formula  space group  theory  r2SCAN superconducting gap anisotropy on the Fermi surface [%]  r2SCAN superconducting coherence length in the clean limit [nm]  London magnetic penetration depth of the defect-free crystal from r2SCAN [nm]  λ⟨ω²⟩ (r2SCAN) [meV²]  logarithmic moment ω_log of the Eliashberg spectral function at the r2SCAN level [meV]  J_d (clean limit) [MA/cm²]
BaCd17Pb  No. 160  r2SCAN meta-GGA  19  195  68  43  5.2  11